First-principles data

TM run on KTaO3 (R-3) finished: structural energy difference relative to the Pm-3m form = 72.58 meV/atom
r2SCAN run on β-tin elemental silicon (I41/amd) (remark: doubtful: it includes the strain energy of another functional's geometry) finished: structural energy difference relative to the Pm-3m form = -38.32 meV/atom